compound, symmetry, system, method, remark, result
V3GeC, Cmcm, -, r²SCAN, -, states at the Fermi level 0.55 per eV per atom
Sr2In3Ge2, C2/m, -, r²SCAN, -, states at the Fermi level per eV per atom of its element (Sr 4d) 0.40; states at the Fermi level per eV per atom of its element (In 5s) 0.11; states at the Fermi level per eV per atom of its element (In 5p) 0.27; states at the Fermi level per eV per atom of its element (Ge 4s) 0.036; states at the Fermi level per eV per atom of its element (Ge 4p) 0.41
Sm2Mo2O7, I4_1/a, -, r²SCAN+U, -, mean Bader basin volume (Sm) 14.9 Å³; mean Bader basin volume (Mo) 10.9 Å³; mean Bader basin volume (O) 12.9 Å³
LiAlS2O8, C2/m, -, r²SCAN, -, formation energy -2.01 eV/atom
Ba6Te3SeS2, C2/m, calculated at 600 K, r²SCAN+rVV10, -, lattice thermal conductivity within one 100 nm grain (a) 1.3 W/(m K); lattice thermal conductivity within one 100 nm grain (b) 1.2 W/(m K); lattice thermal conductivity within one 100 nm grain (c) 1.4 W/(m K)
Al3Y/amorphous HfO2 interface, -, -, r²SCAN with HSE06 band edges, a learned potential made the glass; doubtful, hole barrier 4.47 eV
MnThSe3, Cmcm, -, HSE06, -, calculated band gap 1.38 eV
GaAl2Sb3, Cc, vacancy on the Ga sublattice, r²SCAN+rVV10 with HSE06 band edges, further charges may be stable, unpaired electrons (charge +1) 0.00; unpaired electrons (charge -1) 0.00; unpaired electrons (charge -2) 1; unpaired electrons (charge -3) 0.00
Mn2O3Br, Pnma, -, HSE06, -, calculated band gap 1.60 eV
HfZrTiIr, Imm2, -, r²SCAN, -, resistivity times mean free path along worst axis 28.0 ×10⁻¹⁶ Ω m²
Zr4Rh4Sb3As, P-43m, -, PBEsol, -, bulk modulus 154 GPa
CsAcMnS4, P2_1/m, -, HSE06, -, calculated least direct gap 1.34 eV; calculated band gap with spin-orbit coupling 1.31 eV
Sr2TbAlSe5, Cmc2_1, "substitutional Er on the Tb site, at the defect's most favorable μ limit", r²SCAN+rVV10 with HSE06 band edges, -, formation energy with Fermi level at valence band top (charge +2) 0.71 eV; formation energy with Fermi level at valence band top (charge +1) 0.01 eV; formation energy with Fermi level at valence band top (charge 0) 0.01 eV
K3Na2HgF9, P-3m1, -, r²SCAN, -, calculated least direct gap 0.07 eV; calculated band gap with spin-orbit coupling 0.00 eV
Yb2BeSi3, Fmmm, -, r²SCAN, -, interband ε2 (3 eV) 14; interband ε2 (5 eV) 12
SmZnPO, R-3m, -, r²SCAN, -, highest polar longitudinal frequency 547 cm-1